With r2SCAN, we obtain for calcium tin iridium oxide (Ca2SnIrO6) in P21/c, No. 14 an energy above the hull (EAH) of 57 meV/atom, an E_coh per atom of 5.30 eV atom⁻¹, a ρ of 6.76 g/cm^3 and a DFT+SOC formation energy of -2.157 eV atom⁻¹.
Calculations on C36H30I2P2Pd in P-1, No. 2 with r²SCAN+rVV10 yield an energy above the hull (EAH) of 164 meV/atom, an E_coh per atom of 5.10 eV atom⁻¹, a ρ of 1.85 g/cm^3 and a DFT+SOC formation energy of -0.001 eV atom⁻¹.
With r²SCAN+rVV10, we obtain for C14H8I2N4 in P21/c, No. 14 an energy above the hull (EAH) of 462 meV/atom, an E_coh per atom of 5.07 eV atom⁻¹, a ρ of 2.15 g/cm^3 and a DFT+SOC formation energy of 0.246 eV atom⁻¹.
Calculations on Gd2H2BrCl3 in P3m1, No. 156 with r²SCAN+rVV10 yield an energy above the hull (EAH) of 0.0 meV/atom, an E_coh per atom of 4.33 eV atom⁻¹ and a ρ of 5.05 g/cm^3.